1. Ga6Cu6Y (C2/m, No. 12), V_Cu^× center (site 2 of 2), 26 atoms per supercell, pure elements as reference: PET-OMat-S (machine-learned potential) defect formation enthalpy ΔHf 0.75 eV
2. CdGa4Sb4S (R3m), neutral S vacancy, S-rich: r2SCAN+rVV10 defect formation enthalpy ΔHf 2.98 eV
3. PtV15 (Pm-3m, No. 221), Vac_V^× center (site 1 of 4), supercell of 32 atoms, under vanadium-rich conditions: hybrid DFT (HSE06) (remark: doubtful: it includes the strain energy of another functional's geometry) defect formation enthalpy ΔHf 2.50 eV
4. Ni3Pt3Ti2 (Pmmm, No. 47), Ti_Pt^× center (next to 6 Ni, 2 Pt and 4 Ti), 32 atoms per supercell, pure elements as reference: PET-OMat-S (machine-learned potential) defect formation enthalpy ΔHf 1.17 eV
5. Ti2Hf2MoC5 (R-3m), neutral Hf vacancy, 40-atom cell, from the pure elements: r2SCAN+SOC (remark: doubtful: it includes the strain energy of another functional's geometry) defect formation enthalpy ΔHf 7.47 eV
6. Ga2InAs3 (Pmm2, No. 25), Ga_In^× center, 24 atoms per supercell, pure elements as reference: MACE-MPA-0 (machine-learned potential) defect formation enthalpy ΔHf -0.22 eV
7. Hg5O4Br2 (Ibam, No. 72), V_O^× center, 44 atoms per supercell, pure elements as reference: BLYP+D3(BJ) (remark: doubtful: it includes the strain energy of another functional's geometry) defect formation enthalpy ΔHf 1.64 eV
8. ordered ZnTe0.5Se0.5 (Cm, No. 8), V_Se^× center, 2a site (0.18, 0, 0.05), Se-rich conditions: r2SCAN+rVV10 defect formation enthalpy ΔHf 3.83 eV
9. Sn3La3Ca2 (P63/mcm, No. 193), V_Ca^× center, 32 atoms per supercell, pure elements as reference: DFT-PBEsol defect formation enthalpy ΔHf 1.87 eV
10. MgY3Co8 (R3m), neutral Y vacancy (next to 12 Co, 3 Mg and 1 Y), 36-atom cell, from the pure elements: DFT-PBEsol defect formation enthalpy ΔHf 3.00 eV
11. AlPdTi (P63/mmc, No. 194), Ti_Pd^× center, 36 atoms per supercell, pure elements as reference: N12 (remark: doubtful: it includes the strain energy of another functional's geometry) defect formation enthalpy ΔHf 1.15 eV
12. BiAuCa (Cmc21, No. 36), V_Au^× center, 24 atoms per supercell, pure elements as reference: SG4 (remark: doubtful: it includes the strain energy of another functional's geometry) defect formation enthalpy ΔHf 0.51 eV
13. Y3PdAl5 (P31m), neutral Pd-on-Y antisite, 27-atom cell, from the pure elements: vdW-DF2 (remark: doubtful: it includes the strain energy of another functional's geometry) defect formation enthalpy ΔHf 0.99 eV
14. KCuS (P63/mmc), neutral Cu-on-S antisite, 24-atom cell, from the pure elements: SevenNet-l3i5+D3(BJ) (machine-learned potential) defect formation enthalpy ΔHf 3.84 eV
15. ordered Sn0.125Ge0.8125Si0.0625 (Cm, No. 8), Sn_i^× center, 32 atoms per supercell, pure elements as reference: AM05 (remark: doubtful: it includes the strain energy of another functional's geometry) defect formation enthalpy ΔHf 3.36 eV
16. Ti4GaC2 (Cmcm), neutral Ti vacancy (4-fold site), 42-atom cell, from the pure elements: DFT (r2SCAN) defect formation enthalpy ΔHf 6.46 eV